DFT results

[DFT-PBE] tetragonal Fe8V4Tb (space group I4/mmm, no. 139): cell volume = 338.3 Å³, number of formula units Z = 2